Y2S3 (yttrium sulfide) [Pnma], N_S, Wyckoff position 4c at (0.12, 0.25, 0.94), growth conditions giving the defect its lowest formation energy
functional: r²SCAN with HSE06 band edges
ΔH_f (E_F = E_VBM + E_g/2): 1.80 eV

scheelite-type calcium selenate, Cl_O, Δμ from equilibrium with the host's decomposition products
functional: r²SCAN with HSE06 band edges
ΔH_f (E_F = E_VBM + E_g/2): 3.42 eV

CN4Si2 [Aea2], Sn_C, Δμ from equilibrium with the host's decomposition products
functional: r²SCAN with HSE06 band edges
remark: further charges may be stable
ΔH_f (E_F = E_VBM + E_g/2): 4.18 eV

In7AlAs8 (indium aluminum arsenide) [F-43m], Al_In, Wyckoff site 4a, (x, y, z) = (0, 0, 0), atomic chemical potentials minimizing the defect formation energy
functional: r²SCAN+rVV10 with HSE06 band edges
ΔH_f (E_F = E_VBM + E_g/2): -0.04 eV

fischesserite (Ag3AuSe2), V_Au, defect formation energy minimized over growth conditions
functional: r²SCAN with HSE06 band edges
ΔH_f (E_F = E_VBM + E_g/2): 0.68 eV

BaCuScSeTe2 [Cmcm], V_Cu, defect formation energy minimized over growth conditions
functional: r²SCAN+rVV10 with HSE06 band edges
ΔH_f (E_F = E_VBM + E_g/2): 0.15 eV

GeSi3 [P-4m2], V_Si, Wyckoff position 1c at (0.5, 0.5, 0.5), growth conditions giving the defect its lowest formation energy
functional: r²SCAN with HSE06 band edges
remark: further charges may be stable
ΔH_f (E_F = E_VBM + E_g/2): 3.81 eV

Ga4GeSb2Te [I-42m], H_i, defect formation energy minimized over growth conditions
functional: r²SCAN+rVV10 with HSE06 band edges
ΔH_f (E_F = E_VBM + E_g/2): 1.60 eV

KScO2 (potassium scandium oxide) [R-3m], Sc_K, defect formation energy minimized over growth conditions
functional: r²SCAN with HSE06 band edges
ΔH_f (E_F = E_VBM + E_g/2): 0.57 eV

As3Cd2Ge2P [C2], O_P, defect formation energy minimized over growth conditions
functional: r²SCAN+rVV10 with HSE06 band edges
ΔH_f (E_F = E_VBM + E_g/2): 1.88 eV

O1-nickel dioxide, O_i, Δμ from equilibrium with the host's decomposition products
functional: r²SCAN+rVV10 with HSE06 band edges
remark: further charges may be stable
ΔH_f (E_F = E_VBM + E_g/2): 1.63 eV

orthorhombic Sb2Se3 [Pnma], interstitial H, in the growth that favours it most
functional: r²SCAN+rVV10 with HSE06 band edges
ΔH_f (E_F = E_VBM + E_g/2): 1.08 eV